DFT results

tetragonal RbZn4As3 [P4/mmm, no. 123] / DFT-r2SCAN / volume of the conventional unit cell 179.8 Å³ / number of formula units Z 1
monoclinic CaGeP2O8 [C2/m, no. 12] / DFT-PBEsol / cell volume 277.4 Å³ / number of atoms in the cell 24
cubic zirconium ditelluride [Pa-3, no. 205] / DFT-r2SCAN / unit cell volume 367.3 Å³ / number of atoms in the cell 12 / volume per atom 30.61 Å³
monoclinic GeRu2O5 [C2/c, no. 15] / DFT-r2SCAN / unit cell volume 331.8 Å³ / number of formula units Z 4